Computed values

LiCu2Ge [Fm-3m] by r2SCAN => cell volume V 198.6 Å³, number of atoms in the cell 16
TiTaWMo [No. 35] by SevenNet-l3i5 (machine-learned potential) => cell volume V (Z = 2) 132.3 Å³
BaLaCuS3 [No. 11] by HSE06 => cell volume V 315.4 Å³, number of atoms in the cell 12
CeAc2PaN4 [P2/m] by r2SCAN => cell volume V 143.4 Å³, number of formula units Z 1, volume per atom 17.92 Å³
TaWNbRu [No. 216] by PBEsol => cell volume V 253.4 Å³, number of formula units Z 4
PdSe [P42/mmc] by HSE06 => cell volume V 87.56 Å³, number of formula units Z 2
LaSe2F [No. 12] by r2SCAN => cell volume V (Z = 4) 367.0 Å³
Li2MgGa [Fm-3m] by LDA => cell volume V 244.6 Å³, number of atoms in the cell 16
VRuCoGa [No. 216] by N12 => cell volume V 199.5 Å³, number of atoms in the cell 16
Pb2TiMoO6 [No. 87] by CHGNet 0.3.0 (machine-learned potential) => cell volume V (20 atoms) 263.3 Å³
BaMgF4 [Cmc21] by PBE => cell volume V 365.8 Å³, number of atoms in the cell 24
HgZn3Te4 [No. 121] by PET-OMAD-S+D3(BJ) (machine-learned potential) => cell volume V 454.5 Å³, number of formula units Z 2, volume per atom 28.41 Å³
Mn2Co4GaGe [No. 123] by r2SCAN => cell volume V 91.52 Å³, number of atoms in the cell 8, volume per atom 11.44 Å³
Zn2PI [No. 160] by PBEsol => cell volume V (hexagonal axes, Z = 3) 301.3 Å³
Zr4CN3 [No. 221] by SCAN => cell volume V (8 atoms) 98.18 Å³, volume per atom 12.27 Å³
Y2Sn3Si [C2221] by PET-OMAD-S (machine-learned potential) => cell volume V 607.9 Å³, number of atoms in the cell 24